Calculations on Sr3H5Cl (space group No. 63) with DFT-r2SCAN yield a shortest Sr–H distance of 2.38 Å, a H–H nearest-neighbor distance of 2.62 Å and a shortest Sr–Cl distance of 3.09 Å. Calculations on Ho2FeC4 (space group Ibam) with DFT-r2SCAN (remark: 4f moments left out) yield a d(log moment)/d(log volume) of 3.40 and an incompressibility K of 156 GPa.